Calculated properties

At the r2SCAN+rVV10 level, the Sr₂ZnSbN(100) surface (P2₁/m) (top layer N, then 2 Sr, from the bulk band edges) shows a surface electron affinity of 1.6 eV.

At the DFT-r2SCAN level, vanadium ruthenium germanide (V₄Ru₅Ge) (P4/mmm) shows an elastic tensor component C11 of 365 GPa, an elastic tensor component C12 of 181 GPa, an elastic tensor component C13 of 188 GPa, an elastic tensor component C33 of 365 GPa, an elastic tensor component C44 of 94.5 GPa and an elastic tensor component C66 of 112 GPa.